Simulation summary

When orthorhombic HfCs2SeS2 in Cmcm is calculated with r2SCAN+rVV10, the ρ_calc is 4.84 g/cm³ and the cohesive energy is 4.60 eV per atom.
When hexagonal SnIrTb in P-62m is calculated with DFT (r2SCAN), the cell volume per atom is 21 Å3/atom.
When InGeSe3 in R-3 is calculated with r2SCAN+rVV10, the ΔE_f is -0.5 eV per atom.
We ran r2SCAN+rVV10 with independent particles and HSE06's gap, at 589 nm on tetragonal KBr2Cl in P4/mmm and found that its birefringence Δn at 589 nm for a photon energy below the direct gap is 1.237.
We ran r2SCAN+rVV10 on Cs6Ni2O7 in P-1 and found that its magnetic moment per atom is 0.0 μ_B/atom.
We ran DFT (PBEsol) on trigonal WV2CN2 in P3m1 and found that its ΔE_f is -0.9 eV per atom.
We ran r2SCAN+rVV10 on orthorhombic TaCu2RbTe4 in Ama2 and found that its ρ_calc is 6.08 g/cm³ and its cohesive energy is 3.96 eV per atom.
When BeScSiO4(OH) in P21/c is calculated with DD-r2SCANH, the computed band-gap energy is 8.6 eV.